First-principles data

Task: estimate the DFT-r2SCAN result for Nb10Si6B in P-31m.
Answer: convex hull distance ΔE_hull 0.0 meV/atom, cohesive energy per atom 6.54 eV per atom, DOS at the Fermi level 0.39 per eV per atom, band value of the electronic specific heat coefficient 15.6 mJ/(mol K²) and ρ 7.01 g/cc

Task: estimate the DFT-r2SCAN result for Pd7Pt3 in C2/m.
Answer: convex hull distance ΔE_hull 7 meV/atom, cohesive energy per atom 4.60 eV per atom, DOS at the Fermi level 1.47 per eV per atom, band value of the electronic specific heat coefficient 34.6 mJ/(mol K²), ρ 14.7 g/cc and formation energy with SOC -0.029 eV per atom

Task: estimate the DFT-r2SCAN result for Pd5Cu3 in Fmmm.
Answer: convex hull distance ΔE_hull 18 meV/atom, cohesive energy per atom 4.10 eV per atom, DOS at the Fermi level 0.71 per eV per atom, band value of the electronic specific heat coefficient 13.44 mJ/(mol K²) and ρ 10.91 g/cc

Task: estimate the DFT-r2SCAN result for Cu3Ag in C2/c.
Answer: convex hull distance ΔE_hull 105 meV/atom, cohesive energy per atom 3.53 eV per atom, DOS at the Fermi level 0.27 per eV per atom, band value of the electronic specific heat coefficient 2.56 mJ/(mol K²) and ρ 9.54 g/cc

Task: estimate the DFT-r2SCAN result for Y3Ni4 in Immm.
Answer: convex hull distance ΔE_hull 8 meV/atom, cohesive energy per atom 4.79 eV per atom, DOS at the Fermi level 0.74 per eV per atom, band value of the electronic specific heat coefficient 12.18 mJ/(mol K²) and ρ 6.33 g/cc

Q: What does DFT-r2SCAN give for MoNi2Si2 in P4/mbm?
A: The convex hull distance ΔE_hull is 86 meV/atom, the cohesive energy per atom is 5.28 eV per atom, the DOS at the Fermi level is 0.13 per eV per atom, the band value of the electronic specific heat coefficient is 1.50 mJ/(mol K²) and the ρ is 7.56 g/cc.

Q: What does DFT-r2SCAN give for Sc2Ti4Sn3N3 in C2/c?
A: The convex hull distance ΔE_hull is 38 meV/atom, the cohesive energy per atom is 5.49 eV per atom, the DOS at the Fermi level is 0.55 per eV per atom, the band value of the electronic specific heat coefficient is 15.6 mJ/(mol K²), the ρ is 6.20 g/cc and the formation energy with SOC is -1.240 eV per atom.

Q: What does DFT-r2SCAN give for AmS in Fm-3m?
A: The convex hull distance ΔE_hull is 0.0 meV/atom, the cohesive energy per atom is 4.88 eV per atom, the DOS at the Fermi level is 0.33 per eV per atom, the band value of the electronic specific heat coefficient is 1.56 mJ/(mol K²), the ρ is 9.42 g/cc and the formation energy with SOC is -2.233 eV per atom.

Task: estimate the DFT-r2SCAN result for CuAgZn4 in P4/mmm.
Answer: convex hull distance ΔE_hull 37 meV/atom, cohesive energy per atom 2.15 eV per atom, DOS at the Fermi level 0.19 per eV per atom, band value of the electronic specific heat coefficient 2.64 mJ/(mol K²) and ρ 8.58 g/cc

Task: estimate the r²SCAN+rVV10 result for Ba2La4Sb3O2 in I4/mmm.
Answer: convex hull distance ΔE_hull 30 meV/atom, cohesive energy per atom 5.23 eV per atom, DOS at the Fermi level 0.35 per eV per atom, band value of the electronic specific heat coefficient 9.0 mJ/(mol K²), ρ 6.12 g/cc and formation energy with SOC -2.005 eV per atom

Q: What does DFT-r2SCAN give for NbZnGa2 in P4/mmm?
A: The convex hull distance ΔE_hull is 95 meV/atom, the cohesive energy per atom is 3.63 eV per atom, the DOS at the Fermi level is 0.41 per eV per atom, the band value of the electronic specific heat coefficient is 3.92 mJ/(mol K²) and the ρ is 8.06 g/cc.

Task: estimate the DFT-r2SCAN result for Ta3Ru4Ga in P4/mmm.
Answer: convex hull distance ΔE_hull 63 meV/atom, cohesive energy per atom 6.97 eV per atom, DOS at the Fermi level 0.76 per eV per atom, band value of the electronic specific heat coefficient 14.32 mJ/(mol K²), ρ 13.96 g/cc and formation energy with SOC -0.487 eV per atom

Task: estimate the DFT-r2SCAN result for Ti3TaCo2 in P4/mmm.
Answer: convex hull distance ΔE_hull 27 meV/atom, cohesive energy per atom 5.49 eV per atom, DOS at the Fermi level 0.74 per eV per atom, band value of the electronic specific heat coefficient 10.44 mJ/(mol K²), ρ 8.30 g/cc and formation energy with SOC -0.250 eV per atom

Q: What does r²SCAN+rVV10 give for Ti3IrS8 in R-3m?
A: The convex hull distance ΔE_hull is 86 meV/atom, the cohesive energy per atom is 5.10 eV per atom, the DOS at the Fermi level is 0.47 per eV per atom, the band value of the electronic specific heat coefficient is 13.3 mJ/(mol K²), the ρ is 4.24 g/cc and the formation energy with SOC is -1.186 eV per atom.

Task: estimate the DFT-r2SCAN result for Ti2FeGe2 in P4/mbm.
Answer: convex hull distance ΔE_hull 72 meV/atom, cohesive energy per atom 4.86 eV per atom, DOS at the Fermi level 0.40 per eV per atom, band value of the electronic specific heat coefficient 4.75 mJ/(mol K²) and ρ 6.56 g/cc

Task: estimate the DFT-r2SCAN result for Zn3Al2 in Fddd.
Answer: convex hull distance ΔE_hull 65 meV/atom, cohesive energy per atom 2.25 eV per atom, DOS at the Fermi level 0.25 per eV per atom, band value of the electronic specific heat coefficient 2.95 mJ/(mol K²) and ρ 5.37 g/cc

Task: estimate the DFT-r2SCAN result for Fe6GaGe in P4/mmm.
Answer: convex hull distance ΔE_hull 49 meV/atom, cohesive energy per atom 4.39 eV per atom, DOS at the Fermi level 0.54 per eV per atom, band value of the electronic specific heat coefficient 10.24 mJ/(mol K²) and ρ 8.19 g/cc

Task: estimate the DFT-r2SCAN result for La2Ni4Si3P in P4mm.
Answer: convex hull distance ΔE_hull 67 meV/atom, cohesive energy per atom 5.25 eV per atom, DOS at the Fermi level 0.59 per eV per atom, band value of the electronic specific heat coefficient 13.8 mJ/(mol K²) and ρ 6.51 g/cc

Task: estimate the DFT-r2SCAN result for TiTa2Fe8Al in P3m1.
Answer: convex hull distance ΔE_hull 38 meV/atom, cohesive energy per atom 5.26 eV per atom, DOS at the Fermi level 0.64 per eV per atom, band value of the electronic specific heat coefficient 18.1 mJ/(mol K²), ρ 9.32 g/cc and formation energy with SOC -0.138 eV per atom

Q: What does DFT-r2SCAN give for MnPt12Al3 in P4/mmm?
A: The convex hull distance ΔE_hull is 17 meV/atom, the cohesive energy per atom is 5.80 eV per atom, the DOS at the Fermi level is 0.74 per eV per atom, the band value of the electronic specific heat coefficient is 27.8 mJ/(mol K²), the ρ is 17.4 g/cc and the formation energy with SOC is -0.638 eV per atom.

Q: What does r²SCAN+rVV10 give for CsAg3VS4 in P-43m?
A: The convex hull distance ΔE_hull is 104 meV/atom, the cohesive energy per atom is 3.69 eV per atom, the DOS at the Fermi level is 0.09 per eV per atom, the band value of the electronic specific heat coefficient is 1.80 mJ/(mol K²) and the ρ is 4.31 g/cc.

Task: estimate the DFT-r2SCAN result for NbPtSi in Pnma.
Answer: convex hull distance ΔE_hull 0.0 meV/atom, cohesive energy per atom 6.46 eV per atom, DOS at the Fermi level 0.49 per eV per atom, band value of the electronic specific heat coefficient 3.48 mJ/(mol K²), ρ 11.52 g/cc and formation energy with SOC -0.852 eV per atom

Task: estimate the r²SCAN+rVV10 result for CaBi3 in Cmcm.
Answer: convex hull distance ΔE_hull 50 meV/atom, cohesive energy per atom 2.89 eV per atom, DOS at the Fermi level 0.56 per eV per atom, band value of the electronic specific heat coefficient 5.24 mJ/(mol K²), ρ 8.82 g/cc and formation energy with SOC -0.427 eV per atom

Task: estimate the DFT-r2SCAN result for Ni3Te4 in C2/m.
Answer: convex hull distance ΔE_hull 31 meV/atom, cohesive energy per atom 3.48 eV per atom, DOS at the Fermi level 0.54 per eV per atom, band value of the electronic specific heat coefficient 8.89 mJ/(mol K²), ρ 7.99 g/cc and formation energy with SOC -0.184 eV per atom